DFT results

formula, symmetry, functional, result
Ti5Ir4In, P4/mmm, r2SCAN, resistivity times mean free path along worst axis 30.8 ×10⁻¹⁶ Ω m²; spin polarisation of current -2 %
ordered Sr₀.₇₅Ca₀.₂₅Rh₂, R3m, r2SCAN, resistivity times mean free path along worst axis 16.3 ×10⁻¹⁶ Ω m²; spin polarisation of current 41 %
RhTi₄S₈, C2/m, r2SCAN, resistivity times mean free path along worst axis 44.6 ×10⁻¹⁶ Ω m²; spin polarisation of current -11 %
PtAg₂Ga₈, C2/m, r2SCAN, resistivity times mean free path along worst axis 20.0 ×10⁻¹⁶ Ω m²
ScPd₁₄Cu, P4/mmm, r2SCAN, resistivity times mean free path along worst axis 10.4 ×10⁻¹⁶ Ω m²
HfTi₂Ge, Cmcm, r2SCAN, resistivity times mean free path along worst axis 53.8 ×10⁻¹⁶ Ω m²
Pd12Pt3Al, P4/mmm, r2SCAN, resistivity times mean free path along worst axis 14.6 ×10⁻¹⁶ Ω m²; spin polarisation of current 14 %
Nd₃Cu₄Ge₄, Immm, r2SCAN, resistivity times mean free path along worst axis 46.7 ×10⁻¹⁶ Ω m²